{"compound": "As₂Nb₃P₂Ta", "space_group": "Cm", "method": "r²SCAN", "unit cell volume [Å³]": 267.4, "number of formula units Z": 2}
{"compound": "LaMg₄In₂ intermetallic", "space_group": "P4₂/mnm", "method": "r²SCAN", "conventional cell volume [Å³]": 355.7, "number of atoms in the cell": 14}
{"compound": "BaBr₂F₂Sr", "space_group": "P4mm", "method": "GGA-PBEsol", "unit cell volume [Å³]": 137.1, "number of formula units Z": 1}
{"compound": "As₂Br₉Rb₃", "space_group": "P-3m1", "method": "r2SCAN+rVV10", "volume of the conventional unit cell [Å³]": 450.8, "number of formula units Z": 1, "volume per atom [Å³]": 32.20}
{"compound": "europium technetium oxide (EuTcO₃)", "space_group": "Pnma", "method": "HSE", "cell volume (20 atoms) [Å³]": 245.2, "volume per atom [Å³]": 12.26}
{"compound": "barium beryllium nitride (Ba₂BeN₂)", "space_group": "I4/mmm", "method": "PBE+D4", "unit cell volume [Å³]": 201.1, "number of atoms in the cell": 10, "volume per atom [Å³]": 20.11}
{"compound": "BaCa3La2N4", "space_group": "Pm", "method": "rev-vdW-DF2", "cell volume (10 atoms) [Å³]": 231.0}
{"compound": "Ga₆S₃Se₂Te", "space_group": "P3m1", "method": "rev-vdW-DF2", "unit cell volume (Z = 1) [Å³]": 290.7}
{"compound": "GeMgSb₂", "space_group": "Pna2₁", "method": "PET-OMat-S (machine-learned potential)", "unit cell volume (Z = 4) [Å³]": 521.6}
{"compound": "GaIn3N3As", "space_group": "P3m1", "method": "GGA-PBEsol", "conventional cell volume (8 atoms) [Å³]": 135.4, "volume per atom [Å³]": 16.93}
{"compound": "SnSe₂ (tin diselenide)", "space_group": "Fd-3m", "method": "PBE+D3", "volume of the conventional unit cell (Z = 16) [Å³]": 1326}
{"compound": "WAu₃ intermetallic", "space_group": "Pmmn", "method": "PET-OMat-S (machine-learned potential)", "unit cell volume (8 atoms) [Å³]": 138.5}
{"compound": "BeCd₄MgTe₈Zn₂", "space_group": "Cm", "method": "HSE", "volume of the unit cell [Å³]": 1016, "number of formula units Z": 2}
{"compound": "beta′-AlNi₂Ti", "method": "revTPSS", "unit-cell volume (16 atoms) [Å³]": 198.2, "volume per atom [Å³]": 12.39}
{"compound": "TiCuGa₂ intermetallic", "space_group": "P4/mmm", "method": "r²SCAN", "conventional cell volume [Å³]": 57.16, "number of atoms in the cell": 4}
{"compound": "potassium sodium gold selenide (KNaAu₂Se₂)", "space_group": "Amm2", "method": "r²SCAN", "conventional cell volume [Å³]": 336.2, "number of formula units Z": 2}
{"compound": "YbIn3", "space_group": "Pm-3m", "method": "rev-vdW-DF2", "unit cell volume [Å³]": 98.20, "number of formula units Z": 1}
{"compound": "Ag₂CdO₄Si", "space_group": "I-4", "method": "HSE", "unit cell volume [Å³]": 216.6, "number of formula units Z": 2}
{"compound": "NbPtS₂Se₂", "space_group": "P-6m2", "method": "rev-vdW-DF2", "volume of the conventional unit cell (Z = 1) [Å³]": 119.2}
{"compound": "TiSiS4", "space_group": "Cmmm", "method": "GGA-PBEsol", "volume of the conventional unit cell (12 atoms) [Å³]": 213.5}
{"compound": "sodium rhodium arsenide (NaRhAs)", "space_group": "P2₁3", "method": "GGA-PBEsol", "cell volume (Z = 4) [Å³]": 262.3}
{"compound": "3C-gallium phosphide", "method": "GGA-PBEsol", "cell volume V [Å³]": 161.3, "number of atoms in the cell": 8}
{"compound": "silver cadmium aluminum telluride (AgCd₂AlTe₄)", "space_group": "I-42m", "method": "HSE", "unit cell volume (Z = 2) [Å³]": 528.4}
{"compound": "LiCrS", "space_group": "F-43m", "method": "HSE", "unit-cell volume (Z = 4) [Å³]": 196.3}